Calculated properties

* CaSn2Se4F2 in R-3m: r2SCAN+rVV10 cell volume (hexagonal axes, 27 atoms) 602.9 Å³
* alpha-tin: LDA unit cell volume 274.4 Å³, number of atoms in the cell 8
* Ta7Ni6 in R-3m: r2SCAN unit cell volume (hexagonal axes) 555.7 Å³, number of formula units Z 3, volume per atom 14.25 Å³
* VCoRuRh in Pmmm: r2SCAN volume of the unit cell (Z = 1) 50.80 Å³
* MoSeTe in P63mc: r2SCAN+rVV10 volume of the unit cell (Z = 2) 138.3 Å³
* YSc5SiSe3S2 in Cm: PET-OMat-S (machine-learned potential) cell volume 488.6 Å³, number of formula units Z 2
* Li2Ag4O3 in P-3m1: PBEsol cell volume 112.5 Å³, number of atoms in the cell 9, volume per atom 12.50 Å³
* XeF4 (xenon tetrafluoride) in I4/m: PBEsol+D3(BJ) cell volume V (10 atoms) 158.9 Å³
* RuPdGe in P4/nmm: r2SCAN (remark: doubtful) cell volume V 92.59 Å³, number of atoms in the cell 6
* YPaPt2 in Fm-3m: r2SCAN cell volume 345.3 Å³, number of formula units Z 4
* columbite-type magnesium metavanadate: r2SCAN+rVV10 cell volume V 358.6 Å³, number of formula units Z 4
* Y3Mg2N4Cl in P3m1: r2SCAN unit cell volume (Z = 1) 149.1 Å³, volume per atom 14.91 Å³
* Ba2BiCuO6 in I4/mmm: r2SCAN unit cell volume 284.0 Å³, number of atoms in the cell 20
* Zn2As2O7 (zinc pyroarsenate) in C2/m: r2SCAN conventional cell volume (Z = 2) 262.8 Å³
* Pb2DyTaO6 in Pnma: r2SCAN unit cell volume (Z = 4) 600.0 Å³
* Heusler Mn2VAl: PET-OMATPES (a learned potential that was trained on r2SCAN), at its own relaxed structure and not DFT's volume of the conventional unit cell (Z = 4) 222.9 Å³
* TiPd5Te in P4/mmm: r2SCAN volume of the unit cell (Z = 1) 119.8 Å³, volume per atom 17.12 Å³
* ordered Ga0.25Al0.75P in P3m1: GFN1-xTB (tight binding) conventional cell volume 173.4 Å³, number of atoms in the cell 8
* Hf2ZrAlN in Cmcm: r2SCAN volume of the conventional unit cell 337.4 Å³, number of formula units Z 4
* Hf3NiIr2ZnGa2 in Amm2: r2SCAN unit cell volume (18 atoms) 291.6 Å³
* PbHg2Te3 in P-3m1: TM volume of the conventional unit cell 175.4 Å³, number of atoms in the cell 6, volume per atom 29.24 Å³
* Si7S4 in I-42m: r2SCAN unit-cell volume (Z = 2) 510.6 Å³
* YF3 (yttrium fluoride) in P63/mmc: r2SCAN unit-cell volume (8 atoms) 92.32 Å³
* LiNbO3-type magnesium titanate in R3c: optB88-vdW unit cell volume (hexagonal axes) 310.4 Å³, number of atoms in the cell 30